Simulation summary

Cr0.278V0.722Si2 [P6222], random solid solution by r2SCAN → energy of formation -0.40 eV/atom
Mg3Pd [P63cm] by r2SCAN → plasma energy 5.4 eV, root mean square Fermi speed 0.72 ×10⁶ m/s, states of both spins at Fermi level 0.42 per eV per atom, electron phonon coupling lambda 0.35, transport electron phonon coupling 0.34, phonon energy below which half of the transport coupling lies 12 meV
tetragonal Sr4PdO5 [I4/m] by r2SCAN → density 5.62 g/cm³, energy above competing phases 173 meV/atom, cohesive energy 4.94 eV/atom
trigonal NbCrGaC [P-3m1] by r2SCAN → electrons per atom (filled shells, Ga 4p) 2.2, band centre from the Fermi level (filled shells, Ga 4p) -2.98 eV, electrons per atom (filled shells, C 2p) 3.2, band centre from the Fermi level (filled shells, C 2p) -4.51 eV
orthorhombic Ag3PS4 (100) grown on tetragonal ZrO2 (101), lattice match 2 by r2SCAN+rVV10 with HSE06 band edges → valence offset (film less substrate) 1.96 eV, conduction offset (film less substrate) -1.44 eV
CrV3S6 [P1] by r2SCAN → energy of formation -1.15 eV/atom
monoclinic C8H12Ag2N4O6S [C2/c] by r2SCAN+rVV10 → elastic constant (C46) 0.9 GPa
trigonal HfCrSi2C4 [P3m1] by rMS-RPBEl → energy of formation 0.08 eV/atom